Simulation summary

Al1 La1 Mg1 Mn2 [I$\bar{4}$m2] by optB88-vdW (remark: another spin order may be lower) -> magnetic moment 2.25 μB/formula unit
Au1 Gd1 O1 Se1 [P4/nmm] by DFT (r2SCAN) (remark: another spin order may be lower) -> magnetic moment 7.0 μB/formula unit
Th3P4-type Th$_{3}$Sb$_{4}$ by r2SCANh -> magnetic moment 0.00 μB/formula unit
Cr1 O6 Sn2 Zn1 [R3] by PBEsol+SOC (remark: another spin order may be lower) -> magnetic moment 3.33 μB/formula unit